Computed values

Task: estimate the GGA-PBEsol result for silver gallium telluride [Amm2] (uniaxially strained by -2.4% along [010]).
Answer: density of states within about 0.4 eV of the Fermi level 0.260 states/eV per atom, energy relative to the unstrained cell 1.796 meV/atom and uniaxial stress, positive in tension -0.814 GPa

Task: estimate the r²SCAN result for Sc2Ni2Si3 [Cmcm].
Answer: permittivity at 633 nm (ε1) 5.1 and permittivity at 633 nm (ε2) 23

Q: What does r²SCAN give for TiMoSi4 [C2/m]?
A: The resistivity times mean free path along worst axis is 21.1 ×10⁻¹⁶ Ω m².

Q: What does HSE give for Ca6Mg2CN [P4/mmm] (1 + 1 superlattice)?
A: The calculated band gap is 0.00 eV.

Q: What does r2SCAN+U give for bismuth chromite [R3c]?
A: The distance to the next valence band of its spin is 0.11 eV.

Task: estimate the r2SCAN+U result for Cr19O48 [P-1] (remark: the magnetic order is undecided).
Answer: magnetic moment 0.09 μB/atom

Q: What does r²SCAN give for Y3Ir2AuIn3 [P-62m]?
A: The plasma frequency is 3.94 eV, the rms Fermi velocity is 4.20 ×10⁵ m/s, the resistivity times mean free path is 15.1 ×10⁻¹⁶ Ω m², the lowest plasma frequency is 3.19 eV, the highest plasma frequency is 5.13 eV and the resistivity times mean free path along best axis is 10.3 ×10⁻¹⁶ Ω m².

Task: estimate the rev-vdW-DF2 result for ruthenium aluminide [P2/m] (in the unit cell of AgAl).
Answer: density of states within about 0.2 eV of the Fermi level 0.999 states/eV per atom

Task: estimate the r2SCAN+U result for FeIn(AsO4)2 [I-4m2].
Answer: rms displacement along one axis at 0 K (Fe) 0.044 Å, rms displacement along one axis at 0 K (In) 0.033 Å, rms displacement along one axis at 0 K (As) 0.034 Å and rms displacement along one axis at 0 K (O) 0.059 Å

Q: What does r²SCAN give for VCoAs [F-43m]?
A: The density is 7.35 g/cm³, the cohesive energy is 4.46 eV/atom and the states at Fermi level is 0.798 per eV per atom.

Q: What does r²SCAN give for Cu2HfSn [P63/mmc]?
A: The shear modulus is 52 GPa and the Young's modulus is 139 GPa.

Q: What does optPBE-vdW give for the point defect Ga_{Zn} in Sc4Zn [I4/mmm] (1 in every 5 substituted)?
A: The substitution energy is -0.59 eV.

Q: What does r2SCAN+rVV10 give for La3GaSe2 [Immm]?
A: The magnetic moment is 0.00 μB/atom.

Q: What does r2SCAN+rVV10 give for Mg2Sn2AsP3 [C2]?
A: The rms displacement along one axis at 298 K (Mg) is 0.115 Å, the rms displacement along one axis at 298 K (Sn) is 0.099 Å, the rms displacement along one axis at 298 K (As) is 0.103 Å and the rms displacement along one axis at 298 K (P) is 0.101 Å.

Q: What does HSE give for Sr3Al2As3P [C2] (uniaxial strain ∥ [100]: +2.4%, transverse dimensions constant)?
A: The lowest optical phonon at the zone centre (negative if imaginary) is 55.87 cm⁻¹.

Task: estimate the PET-OMAD-S (machine-learned potential) result for MoRhCu4 [F-43m] (remark: without LO-TO splitting).
Answer: highest zone-center phonon 416 cm-1